DFT results

F-43m AlP(110) on F-43m SiGe(110), fit 2 by r2SCAN+rVV10 with dielectric-dependent hybrid r2SCAN band edges (remark: this method missed its lab check) => VBO (AlP − SiGe) -1.61 eV, CBO (AlP − SiGe) -0.08 eV
Cd2UO5 (C2/c) by r2SCAN meta-GGA => O rms displacement from equilibrium along a, ⟨u_a²⟩^(1/2), at 298 K 0.112 Å, root-mean-square displacement of oxygen atoms along b at 298 K 0.115 Å, O c-axis RMS displacement at 298 K 0.120 Å
CoSc2IrO8 (Cmmm), at 300 K by r2SCAN+U => ω at 50% κph accumulation 80 cm^-1, ω at 90% κph accumulation 235 cm^-1
ZrTaIr2 (Pmma) by r2SCAN meta-GGA => size of the Ta NMR quadrupolar coupling CQ 330 MHz, highest nuclear quadrupole resonance frequency of tantalum 69.0 MHz
SrMn4F12 (Im-3m) by r2SCAN+U => absorptive part of the interband relative permittivity at 3 eV 0.04, absorptive part of the interband relative permittivity at 5 eV 0.03
Os3Al2Ge3(111) surface (P-4n2) by r2SCAN meta-GGA => E_surf 2.2 J m-2
α-Ca3Al2N4 by r2SCAN meta-GGA => occupation n_3p per Al atom 1.0, mean energy of the filled aluminum 3p states measured from the valence band edge -2.76 eV, occupation n_2p per N atom 4.7, mean energy of the filled nitrogen 2p states measured from the valence band edge -1.61 eV
CuZnGa3 (P-1) by r2SCAN meta-GGA => occupation n_4p per Ga atom 2.5, mean energy of the filled gallium 4p states measured from the Fermi level -3.73 eV
Cs2BaAs2O6 (C2/m) by HSE06 hybrid DFT => computed min. direct gap 5.24 eV, computed band gap including spin-orbit coupling 5.24 eV
CdHg2Zn2Te5 (R3m) by r2SCAN meta-GGA => volume 33 Å³/atom
Zn2Mn3O8 (C2/m) by r2SCAN+U => electron DOS mass mde 1.4 mₑ, effective density of states for electrons at T = 300 K 4e+19 cm^-3, ΔE to next CB (same spin) 0.40 eV, energy of the opposite-spin conduction band minimum above the CBM 0.48 eV, mh 2.8 mₑ, m*_DOS,h 3.2 mₑ
HoMo6S8 (R-3) by r2SCAN meta-GGA => bulk modulus K 97 GPa
NiV2Te2O10(101) surface (P-1), top layer a half layer of Te, then O by r2SCAN+U => isotropic surface stress f (tensile positive) 0.5 N/m
SrCa2P2 (P-3m1), Mn(Ca) center by r2SCAN+rVV10 with HSE06 band edges => charge-state transition level (2+/+) referenced to the VBM 0.14 eV, charge-state transition level (2+/+) under the CBM 2.18 eV, charge-state transition level (+/0) referenced to the VBM 0.31 eV, donor ionization energy (+/0) 2.01 eV
Pm-3m PrCd(111) on P-3m1 hafnium disulfide (0001) by r2SCAN+rVV10 (remark: this method failed a lab check: work of separation) => ideal work of separation (W_sep) 1.53 J m-2
C13H10N4O (P-1) by HSE06 hybrid DFT => computed energy gap 3.0 eV